Calculated properties

With r2SCAN+U, we obtain for Ba₂FeSnO₆ in Fm3̄m an electrons per atom (filled shells, Ba 5p) of 5.9, a band centre from the Fermi level (filled shells, Ba 5p) of -10.23 eV, an electrons per atom (filled shells, Fe 3d) of 5.6, a band centre from the Fermi level (filled shells, Fe 3d) of -5.79 eV, an electrons per atom (filled shells, Sn 5s) of 0.6 and a band centre from the Fermi level (filled shells, Sn 5s) of -6.89 eV.